DFT results

orthorhombic HfSnS4 [Cmmm, No. 65] | MACE-MPA-0 (machine-learned potential) | cell volume (12 atoms) 275.8 Å³ | volume per atom 22.98 Å³
tetragonal HfGeO4 [I4_1/a, No. 88] | BEEF-vdW | unit cell volume (Z = 4) 256.6 Å³ | volume per atom 10.69 Å³
monoclinic Rh2SbTe2 [C2/m, No. 12] | r2SCAN+rVV10 | unit-cell volume (Z = 4) 438.0 Å³ | volume per atom 21.90 Å³
trigonal MgLi2SiO4 [P-3m1, No. 164] | rigid-ion Morse (force field) | cell volume (8 atoms) 89.06 Å³